Simulation summary

DFT-r2SCAN predicts that orthorhombic In6AlGaP8 (indium aluminum gallium phosphide) (Amm2) has a unit cell volume of 776.2 Å³, a number of formula units Z of 2 and a volume per atom of 24.26 Å³.